First-principles data

At the LAK level, HfZrSbP (R3m) shows a cell volume (hexagonal axes) of 257.6 Å³ and a number of atoms in the cell of 12.
At the r2SCAN+U level, Co1 O8 W2 Zn1 (P2) shows a cell volume (Z = 1) of 131.6 Å³ and a volume per atom of 10.97 Å³.
According to DFT (PBEsol), Hf2Pt2ZnHg (P-1) has a cell volume of 105.5 Å³, a number of formula units Z of 1 and a volume per atom of 17.58 Å³.
At the DFT-LDA level, Mo1 Pt1 Zn1 (P4mm) shows a cell volume of 84.43 Å³ and a number of formula units Z of 2.